Task: estimate the Boltzmann equation in the hybrid HSE06 result for MgZn3Ti4O12 (R3) (temperature: 300).
Answer: mean lattice thermal conductivity in HSE06 at 300 K 4.5 W/(m K), lattice thermal conductivity in its worst direction at 300 K by the Boltzmann equation in HSE06 4.40 W/(m K), ratio of the best direction's lattice thermal conductivity to the worst's at 300 K by the Boltzmann equation in HSE06 1.10, mean width of the phonons, as a share of their frequency, at 300 K by the Boltzmann equation in HSE06 3.14 % and share of the lattice thermal conductivity that is tunnelling between modes at 300 K by the Boltzmann equation in HSE06 18.98 %